DFT results

Calculations on Cl2 F2 Os1 (Cmmm) with r2SCAN+rVV10 yield a net magnetic moment of 0.00 μB/atom. Calculations on Ag2 Cd1 Cs2 (R3̄m) with r2SCAN+rVV10 yield a formation energy of -0.01 eV/atom. With r2SCAN meta-GGA, we obtain for B3 Ca4 Li1 N6 (Im3̄m) a strongest Raman line of 1096 cm-1, a strongest Raman line percent of area of 82, a strongest Raman line efficiency of 330 ×10⁻⁹ per cm per sr, a total Raman efficiency of 410 ×10⁻⁹ per cm per sr and a mean electronic permittivity of 4.09. With r2SCAN+rVV10 shifted to the HSE06 gap, we obtain for C₁₇H₁₇NO (P2₁) a refractive index at long wavelengths of 1.86, an electronic permittivity of 3.46, a refractive index at 589 nm of 1.95, a birefringence at long wavelengths of 0.236, a birefringence at 589 nm of 0.319 and a Abbe number of 12. Calculations on Mo2 Ta2 V1 (R3̄m) with HSE06 hybrid DFT yield a density of states within about 0.2 eV of the Fermi level of 0.622 states/eV per atom, a shear modulus (Hill average) of 74.17 GPa, a Young's modulus (Hill average) of 201.1 GPa, an elastic constant C11 of 326.4 GPa, an elastic constant C12 of 190.1 GPa and an elastic constant C13 of 193.3 GPa. With HISS+SOC, we obtain for the (100) surface plane of tetragonal zircon BiVO₄ (I4₁/amd) (7.3 Å film) a surface ionization energy of 8.70 eV. Calculations on K1 Li1 Pu1 S3 (Cmcm) with r2SCAN meta-GGA yield a mean Bader basin volume (K) of 22.1 Å³, a mean Bader basin volume (Li) of 3.3 Å³, a mean Bader basin volume (Pu) of 19.0 Å³ and a mean Bader basin volume (S) of 34.0 Å³. With r2SCAN meta-GGA, we obtain for Cd1 Ga2 O6 Si1 (R3) a mean electron effective mass of 0.27 m_e. Calculations on Mn4 Sc1 Ti1 (R3m) with r2SCAN meta-GGA yield a bulk modulus of 56 GPa. Calculations on Co1 La4 Mg1 (C2/c) with r2SCAN meta-GGA yield a field gradient Vzz (Mg) of -0.98 ×10²¹ V/m², a field gradient's asymmetry (Mg) of 0.48, a quadrupole coupling size (Mg) of 4.73 MHz, a highest NQR line (Mg) of 1.36 MHz, a field gradient Vzz (Co) of -4.94 ×10²¹ V/m² and a field gradient's asymmetry (Co) of 0.07. With r2SCAN with HSE06 band edges, we obtain for the 4H-SiC(0001)/YCo₅ interface (remark: this method failed its lab check) an electron barrier of 1.40 eV and a hole barrier of 1.74 eV. Calculations on Mn1 S4 Ta1 (P2/m) with r2SCAN+rVV10 yield an electrons per atom (filled shells, Mn 3d) of 5.3, a band centre from the Fermi level (filled shells, Mn 3d) of -3.73 eV, an electrons per atom (filled shells, Ta 5d) of 3.6, an electrons per atom (filled shells, S 3p) of 4.5 and a band centre from the Fermi level (filled shells, S 3p) of -3.55 eV. Calculations on Ag2HgSI2 (Cmc21) with r2SCAN+rVV10 yield an energy above hull of 5 meV/atom, a cohesive energy of 2.44 eV/atom, a density of 6.34 g/cm³ and a formation energy with spin-orbit coupling of -0.253 eV/atom. In the lab, Ag2HgSI2 (orthorhombic) shows a density of 6.35 g/cm³ (X-ray density). With r2SCAN meta-GGA, we obtain for Mg1 P2 Sn1 (I4̄2d) a shear modulus of 29 GPa and a Young's modulus of 76 GPa. With r2SCAN meta-GGA, we obtain for Al2 C3 Ta1 (P3̄m1) (+1% biaxial strain in the (10-10) plane) a volume of 10.4 Å³/atom. Calculations on Ag3 I4 Li1 (I4̄2m) (+2% biaxial strain in the (001) plane) with PET-OMAD-S (machine-learned potential) yield an energy relative to the unstrained cell of 1.181 meV/atom and a mean in-plane stress, positive in tension of 0.283 GPa.